MgPdGa2 (Cmcm) by r²SCAN => energy above the convex hull 0.0 meV atom⁻¹, cohesive energy 3.35 eV atom⁻¹, N(EF) 0.28 per eV per atom, bare linear specific-heat coefficient γb 2.64 mJ/(mol K²), density ρ 6.63 g/cm3